Computed values

r2SCAN predicts that rhombohedral Na2AgTlF6 (space group R3) has a volume of the conventional unit cell (hexagonal axes) of 445.2 Å³ and a number of formula units Z of 3. GAM predicts that rhombohedral In2GaAl2Sb5 (space group R3m) has a volume of the conventional unit cell (hexagonal axes, 30 atoms) of 1018 Å³. EAM (force field) predicts that Ti4Al3 (space group P63/m) has a volume of the conventional unit cell (Z = 2) of 246.0 Å³ and a volume per atom of 17.57 Å³. PBEsol gives TiTaW2Mo4 (space group R-3m) a volume of the conventional unit cell (hexagonal axes) of 374.8 Å³ and a number of formula units Z of 3. PET-OMat-S (machine-learned potential) gives tetragonal NiS (space group P42/mmc) a volume of the conventional unit cell (Z = 2) of 63.34 Å³ and a volume per atom of 15.84 Å³. r2SCAN+D4 gives tetragonal Sr3CaZn2 (space group P4/mmm) a volume of the conventional unit cell of 212.1 Å³ and a number of formula units Z of 1. PBEsol predicts that InGa2B2P5 (space group R3m) has a volume of the conventional unit cell (hexagonal axes, 30 atoms) of 523.3 Å³. PBEsol predicts that MgAgZn2 (space group I-4m2) has a volume of the conventional unit cell (Z = 2) of 126.5 Å³. HSE06 predicts that BAl3P2As2 (space group Cmm2) has a volume of the conventional unit cell of 306.2 Å³ and a number of formula units Z of 2. LAK predicts that LaNiGa3 (space group I4mm) has a volume of the conventional unit cell (10 atoms) of 196.3 Å³ and a volume per atom of 19.63 Å³. PBEsol gives orthorhombic MoAu5 (space group Amm2) a volume of the conventional unit cell of 200.4 Å³ and a number of atoms in the cell of 12. optB86b-vdW gives cubic Pb3SnO (space group Pm-3m) a volume of the conventional unit cell of 127.1 Å³, a number of atoms in the cell of 5 and a volume per atom of 25.41 Å³. r2SCAN+U+rVV10 gives monoclinic FeReO5 (space group Cc) a volume of the conventional unit cell of 416.9 Å³ and a number of formula units Z of 4. PET-OMat-S (machine-learned potential) gives antiperovskite Mn3InN a volume of the conventional unit cell (Z = 1) of 61.78 Å³. r2SCAN gives monoclinic Zn2GeO3 (space group C2/c) a volume of the conventional unit cell (48 atoms) of 653.3 Å³. HSE06+D3 gives AgSn2P3 (space group Cmc21) a volume of the conventional unit cell of 567.6 Å³, a number of formula units Z of 4 and a volume per atom of 23.65 Å³. PBEsol gives orthorhombic TiTa (space group Cmmm) a volume of the conventional unit cell (4 atoms) of 68.19 Å³ and a volume per atom of 17.05 Å³. AM05 predicts that trigonal CaI2 (space group P-3m1) (remark: it relaxed far from the starting structure) has a volume of the conventional unit cell (Z = 1) of 191.5 Å³. MACE-MPA-0 (machine-learned potential) predicts that orthorhombic BaMg2O3 (space group Immm) has a volume of the conventional unit cell of 163.8 Å³ and a number of atoms in the cell of 12. PET-MAD-S 1.6 (machine-learned potential) predicts that rhombohedral ScCuAu3Sn (space group R3m) has a volume of the conventional unit cell (hexagonal axes, 18 atoms) of 331.2 Å³ and a volume per atom of 18.40 Å³. r2SCAN predicts that W2P (space group I4/mcm) has a volume of the conventional unit cell of 169.1 Å³ and a number of formula units Z of 4. r2SCAN gives rhombohedral CdHg2Mn2O5 (space group R3m) a volume of the conventional unit cell (hexagonal axes) of 459.1 Å³, a number of formula units Z of 3 and a volume per atom of 15.30 Å³. r2SCAN predicts that hexagonal Fe3Sn has a volume of the conventional unit cell of 113.2 Å³ and a number of formula units Z of 2. SevenNet-l3i5 (machine-learned potential) predicts that Zr3Mo3C4Si2 (space group P-3m1) has a volume of the conventional unit cell of 161.7 Å³ and a number of formula units Z of 1.